Task: estimate the HSE06 with spin–orbit coupling result for p-type carriers in Sn3TeSeS (P21/m).
Answer: S (600 K, doping 1e+18 cm⁻³) 497 μV K⁻¹, S (600 K, doping 1e+19 cm⁻³) 364 μV K⁻¹, S (600 K, doping 1e+20 cm⁻³) 184 μV K⁻¹ and S (600 K, doping 1e+21 cm⁻³) 60 μV K⁻¹

Task: estimate the r2SCAN+rVV10 result for SrIn$_2$As$_2$ (P2$_1$/m, #11).
Answer: cell volume per atom 28 Å³/atom

Task: estimate the r2SCAN+rVV10 result for ordered In$_{0.5}$Al$_{0.5}$As (R3m, #160) (T/K = 300).
Answer: frequency ω at which the normalized cumulative κ$_L$ reaches 50% 51 1/cm and frequency ω at which the normalized cumulative κ$_L$ reaches 90% 115 1/cm

Task: estimate the r2SCAN result for ordered CaPtIn$_{1.5}$Ga$_{0.5}$ (Cm, #8).
Answer: elastic constant C$_{11}$ 103 GPa, elastic constant C$_{12}$ 52.6 GPa, elastic constant C$_{13}$ 47.1 GPa, elastic constant C$_{22}$ 132 GPa, elastic constant C$_{23}$ 75.8 GPa and elastic constant C$_{33}$ 102 GPa

Task: estimate the r2SCAN+U result for Ba2NiRuO6 (Fm-3m).
Answer: barium 5d density of states at the Fermi energy per eV per barium atom 0.10, nickel 3d density of states at the Fermi energy per eV per nickel atom 0.073, ruthenium 4d density of states at the Fermi energy per eV per ruthenium atom 2.44 and oxygen 2p density of states at the Fermi energy per eV per oxygen atom 0.65

Q: What does r2SCAN+rVV10 with HSE06 band edges give for Li on the Cd site (Li$_{\mathrm{Cd}}$) in defect chalcopyrite CdAl$_2$Te$_4$ (remark: further charges may be stable)?
A: The 0–0 transition energy for electron capture starting from charge state 0 is 2.18 eV, the Franck–Condon relaxation energy on electron trapping by the 0 charge state is 0.28 eV, the ⟨ħω⟩ (e⁻ capture, initial q = 0) is 27 meV, the lower-bound Huang-Rhys factor for capture of an electron by the defect with charge 0 is 10.5, the classical nonradiative multiphonon (NMP) barrier for electron capture in charge state 0 is 3.18 eV and the photoluminescence peak energy for radiative recombination of a conduction-band electron with the defect in charge state 0 is 1.90 eV.

Q: What does r2SCAN+rVV10 shifted to the HSE06 gap give for Cu2MgSiTe4 (I-42m)?
A: The n(0) is 2.94, the clamped-ion dielectric permittivity ε(∞) is 8.64, the 589 nm refractive index is 3.61, the birefringence in the long-wavelength limit is 0.130, the birefringence Δn at 589 nm is 0.270 and the direct-transition absorption onset at α = 1 × 10⁴ cm⁻¹ is 1.69 eV.

Task: estimate the a learned potential result for amorphous Si$_{0.76}$Sc$_{0.24}$O$_{1.88}$.
Answer: density (d) 2.457 g/cm³, atomic number density 68.497 atoms/nm³ and average cation coordination 4.305

Task: estimate the r2SCAN+rVV10 result for the NiSi$_2$(110)–single-layer WSSe (Se side down) interface.
Answer: W$_{ad}$ (unrelaxed) 0.353 J m⁻², monolayer–substrate separation 3.42 angstrom, WF of the contact 5.03 eV and shift of the vacuum level caused by the 2D overlayer 0.452 eV

Task: estimate the r2SCAN result for Pt$_2$GaSn (P$\bar{6}$m2, #187).
Answer: unscreened intraband plasma energy 7.66 eV, lowest unscreened intraband plasma energy over electric-field directions 5.93 eV, energy of the lowest plasmon mode 14.95 eV, plasmonic FOM (−Re ε/Im ε) at 633 nm 0.85 and solar absorptance α$_s$ (opaque) 33 %

Q: What does r2SCAN give for Ir4Si5 (P21/m) (at 300 K) (remark: metallic, and in good metals electrons carry most of the heat; the lattice part leaves out scattering by electrons, so may be too high)?
A: The electronic contribution to the thermal conductivity at 300 K (Wiedemann–Franz law) is 24 W/(m K), the lattice component of thermal conductivity (κ$_l$) is 8.1 W/(m K), the lattice thermal conductivity without isotope scattering is 8.1 W/(m K), the phonon thermal conductivity κ$_{ph}$ in grains of size 100 nm is 4.9 W/(m K), the lattice heat diffusivity is 3.3 mm²/s, the volumetric specific heat at constant volume is 2.48 MJ/(m³ K) and the heat-capacity-weighted anharmonic linewidth (% of frequency) is 1.1.

Q: What does r2SCAN give for disilver hydrogen phosphate (Ag$_2$HPO$_4$) (P3$_1$12, #151) (remark: has imaginary modes; without LO-TO splitting)?
A: The highest-frequency Γ mode without LO–TO splitting is 1354 1/cm.

Task: estimate the r2SCAN result for RuBiAs (P2$_1$/c, #14).
Answer: real part of the relative permittivity at 633 nm 9.4 and optical dielectric constant (imaginary part, 633 nm) 20

Q: What does r2SCAN+rVV10 give for Hg$_2$PaBr$_5$ (I4/mmm, #139)?
A: The resistivity–mean free path product along the worst axis is 819 ×10⁻¹⁶ Ω m².

Q: What does r2SCAN+rVV10 give for amorphous Hf$_{0.63}$Zr$_{0.22}$Ti$_{0.15}$O$_2$ (remark: a learned potential made the glass)?
A: The mass per unit volume is 7.885 g/cm³, the modulus of elasticity in tension is 151.937 GPa, the average cation CN is 6.400, the average bond length is 2.095 angstrom and the per-atom formation energy is -3.659 eV/atom.

Q: What does r2SCAN give for NaDy$_3$Mn$_4$B$_{16}$ (Pm, #6)?
A: The E$_{form}$ is -0.5 eV/atom.

Task: estimate the r2SCAN+rVV10 result for La$_5$PTe$_4$ (I4/mmm, #139).
Answer: real part of the relative permittivity at 633 nm 3.2 and optical dielectric constant (imaginary part, 633 nm) 2.7

Task: estimate the r2SCAN+rVV10 result for TiI3Br (P21/m).
Answer: number of 3d electrons per titanium atom in filled states 2.7, occupied Ti 3d band centre relative to the VBM -1.92 eV, number of 5p electrons per iodine atom in filled states 5.2, occupied I 5p band centre relative to the VBM -1.46 eV, number of 4p electrons per bromine atom in filled states 5.3 and occupied Br 4p band centre relative to the VBM -2.27 eV

Task: estimate the r2SCAN result for La2RuIrGe4 (Amm2).
Answer: DOS(E$_F$) (with SOC) 0.54 per eV per atom

Task: estimate the PET-MAD-S 1.6 (machine-learned potential) result for ordered BeZnTe$_{1.5}$Se$_{0.5}$ (C2, #5).
Answer: shear modulus (VRH average) 33.71 GPa, Young's modulus E in the Hill approximation 83.74 GPa, Γ-point frequency of the computational cell's topmost phonon branch 472.1 1/cm, alloy formation enthalpy from the I$\bar{4}$2d parent compounds BeZnTe$_2$ and BeZnSe$_2$ 15.11 meV/atom, ν$_H$ 0.242 and polycrystalline longitudinal elastic wave velocity v$_l$ 4.325 km s⁻¹

Q: What does r2SCAN+rVV10 give for C10H11N3O5 (P-1)?
A: The Bader volume averaged over C sites is 8.5 Å3, the Bader volume averaged over H sites is 4.5 Å3, the Bader volume averaged over O sites is 17.3 Å3 and the Bader volume averaged over N sites is 11.5 Å3.

Task: estimate the r2SCAN+DMFT at 600 K with a fixed double counting result for La$_4$Ni$_5$Ru (C2/m, #12) (double counting: fixed, bands: r2scan, kelvin: 600).
Answer: magnetic-ion share of the DMFT DOS at the gap edge where that share is smaller (0 if gapless or if a wide band sets the gap) 0.00 %

Task: estimate the vdW-DF3-opt2 result for In2PbBr6 (R3).
Answer: theoretical VBM–CBM gap 1.7 eV

Task: estimate the HSE06 result for Au on the Al site (Au$_{\mathrm{Al}}$) in amorphous O$_{0.6}$Al$_{0.4}$ (site-to-site average) (remark: this method missed its lab check; a learned potential made the glass).
Answer: 0 → -1 charge transition level above the valence band top, atoms fixed in the relaxed structure of charge state 0 4.44 eV, vertical trap depth below the conduction band edge for q = 0 → -1 1.03 eV, -1 → 0 charge transition level above the valence band top, atoms fixed in the relaxed structure of charge state -1 0.83 eV, vertical trap depth below the conduction band edge for q = -1 → 0 4.64 eV, -1 → -2 charge transition level above the valence band top, atoms fixed in the relaxed structure of charge state -1 4.71 eV and vertical trap depth below the conduction band edge for q = -1 → -2 0.76 eV

Task: estimate the r2SCAN result for SrEu(CN2)Br2 (Cm).
Answer: m*$_{DOS}$ (electrons) 0.32 mₑ, N$_c$ at 300 K 4.5e+18 per cm³, separation between the lowest conduction band and the next one of the same spin 0.35 eV, energy separation to the opposite-spin conduction band minimum 0.19 eV, hole effective mass m$_p$* 48 mₑ and effective hole mass for density of states calculations 17 mₑ

Task: estimate the r2SCAN+rVV10 shifted to the HSE06 gap result for C$_3$H$_9$NOSi (P2$_1$/c, #14).
Answer: n(0) 1.61, clamped-ion dielectric permittivity ε(∞) 2.59, 589 nm refractive index 1.63, birefringence in the long-wavelength limit 0.127, birefringence Δn at 589 nm 0.137 and V-number 45

Q: What does r2SCAN give for BaSbO$_3$ (C2/m, #12)?
A: The cell volume per atom is 15 Å³/atom.

Q: What does r2SCAN give for FePt$_2$ (I4/mmm, #139)?
A: The nearest-neighbour Fe–Pt distance is 2.65 angstrom.

Task: estimate the r2SCAN result for SiGe3 (R3m) (+1.5% biaxial strain in the (0001) plane).
Answer: frequency of the lowest Γ-point optical mode (negative values denote imaginary frequencies) 58.85 1/cm

Q: What does r2SCAN+rVV10 give for CdSe6Br2 (C2/m)?
A: The theoretical minimum direct band gap is 1.59 eV.

Task: estimate the r2SCAN result for Fe$_4$NiPt$_2$ (I4/mmm, #139).
Answer: largest local moment 3.16 μB, spontaneous magnetization 1.75 T, absolute value of the spin polarization at E$_F$ 57 % and min(E$_{non}$-FM) − E$_{FM}$ 13 meV per magnetic atom

Task: estimate the r2SCAN result for the (102) facet of CaTaRh$_2$ (P4/mmm, #123) (Rh termination above CaTa).
Answer: half the trace of the surface stress tensor (tensile positive) 1.2 N/m